Calculated properties

According to r²SCAN, Mg2Ni6C (Fm-3m) has a 3d orbital population per Ni atom (occupied states) of 8.9, a centre of gravity of the occupied Ni 3d states with respect to the Fermi energy of -1.98 eV, a 2p orbital population per C atom (occupied states) of 3.5 and a centre of gravity of the occupied C 2p states with respect to the Fermi energy of -5.94 eV.
At the HSE06 level, RbSnTe2 (I4/mcm) (remark: doubtful: it includes the strain energy of another functional's geometry) shows a formation energy from the elements of -0.60 eV/atom.
At the r²SCAN+rVV10 level, orthorhombic Rb₂CaZnAs₂ (#72) shows an energy separation ΔE to the next valence band of 0.17 eV.
At the r²SCAN level, CaAg4Al6 (P-6m2) shows a wavelength of the dip in R(λ) of 520 nm and a reflectance at the local minimum of the reflection spectrum of 61 %.
According to HSE06, trigonal ordered CsGdSe₁.₅S₀.₅ (#156) has a computed band-gap energy of 2.63 eV.
At the r²SCAN level, monoclinic La₄Mg₇Sn₆ (#12) shows a 5d orbital population per La atom (occupied states) of 2.3, a centre of gravity of the occupied La 5d states with respect to the Fermi energy of -2.09 eV, a 4f orbital population per La atom (occupied states) of 0.1, a centre of gravity of the occupied La 4f states with respect to the Fermi energy of -1.41 eV, a 5s orbital population per Sn atom (occupied states) of 1.5 and a centre of gravity of the occupied Sn 5s states with respect to the Fermi energy of -7.66 eV.
At the PBEsol level, tetragonal In₂PBi (#122) shows a Voigt–Reuss–Hill shear modulus of 21.96 GPa, a VRH-averaged elastic modulus E of 57.21 GPa, a c11 of 68.08 GPa, a c12 of 37.95 GPa, a c13 of 39.16 GPa and a c33 of 65.73 GPa.
According to r²SCAN with HSE06 band edges, Zn-site Al in orthorhombic ordered Cd₀.₅Zn₀.₅O (#33) (in the growth regime where the defect forms most readily) (remark: further charges may be stable; Its formation energy is below zero at every Fermi level, so either the crystal takes up this defect in bulk, or a competing phase that would limit it isn't listed) has a charge-state +1 formation energy (E_F at the VB maximum) of -2.15 eV.
At the r²SCAN level, Y2Co2Zn (Immm) shows a CIELAB lightness of 77, a CIE 1976 a* coordinate of 2, a CIELAB b* of -1 and a chroma (C*_ab) of 3.
At the r²SCAN + spin-orbit coupling level, electrons in Ba2SrMoO6 (I4/m) shows a (S²σ/τ)_max at T = 300 K subject to abs(S) ≥ 100 μV/K of 11 ×10¹⁰ W/(m K² s).
According to r²SCAN, monoclinic Sc₃PtSi₃ (#12) has a mean atomic volume of 17.5 Å3/atom.
At the r²SCAN level, monoclinic AgInGa₂ (#11) shows an avg. Bader charge (Ag) of -0.47 e, an avg. Bader charge (In) of 0.39 e and an avg. Bader charge (Ga) of 0.04 e.